Simulation summary

According to r²SCAN, hexagonal mercury monoxide in P6₃mc, no. 186 has a unit cell volume (Z = 10) of 348.5 Å³ and a volume per atom of 17.42 Å³. According to vdW-DF-cx, PbCuO2 in Cmmm has a unit cell volume (Z = 4) of 220.6 Å³ and a volume per atom of 13.79 Å³. At the PET-OMat-S (machine-learned potential) level, tetragonal GeSi₃ in P-4m2, no. 115 shows a unit cell volume of 84.50 Å³, a number of atoms in the cell of 4 and a volume per atom of 21.13 Å³. According to rVV10, monoclinic C₁₄H₈S₂ in P2₁/c, no. 14 has a unit cell volume (48 atoms) of 515.9 Å³ and a volume per atom of 10.75 Å³. At the PET-OMat-S (machine-learned potential) level, Mg6FeS6O2 in I4/mmm shows a unit cell volume of 505.6 Å³, a number of atoms in the cell of 30 and a volume per atom of 16.85 Å³. According to SOGGA, trigonal IrAgCu₂Al₄ in P3m1, no. 156 has a unit cell volume of 118.1 Å³ and a number of atoms in the cell of 8. At the PBE+U level, hexagonal Rb₃MgMn₂F₉ in P6₃/mmc, no. 194 shows a unit cell volume of 475.2 Å³ and a number of atoms in the cell of 30. At the PBE level, hexagonal Hf₂Ni₁₂P₇ in P-6, no. 174 shows a unit cell volume (Z = 1) of 249.5 Å³. According to PBEsol, tetragonal KBiRu₂O₆ in P4/mmm, no. 123 has a unit cell volume of 118.8 Å³ and a number of atoms in the cell of 10. According to r2SCAN+SOC, monoclinic AgHg₂LuSe₂S₂ in Cm, no. 8 has a unit cell volume (16 atoms) of 434.7 Å³. At the PBEsol level, NiWO4 in P2/c shows a unit cell volume of 125.1 Å³ and a number of formula units Z of 2. According to rev-vdW-DF2, rhombohedral PtPd₂Te₃Se₃ in R3, no. 146 has a unit cell volume (hexagonal axes, 27 atoms) of 603.0 Å³. According to r²SCAN, hexagonal Ta₂O₂N in P-6c2, no. 188 has a unit cell volume (Z = 12) of 699.6 Å³. At the MACE-MPA-0 (machine-learned potential) level, orthorhombic CrV₂CN₂ in Fmmm, no. 69 shows a unit cell volume of 204.9 Å³ and a number of atoms in the cell of 24. At the PBEsol level, orthorhombic FeNiB₂ in Pmc2₁, no. 26 shows a unit cell volume (8 atoms) of 61.41 Å³ and a volume per atom of 7.676 Å³. At the PBEsol level, cubic cesium hexachlororhenate(IV) in Fm-3m, no. 225 shows a unit cell volume (36 atoms) of 1066 Å³.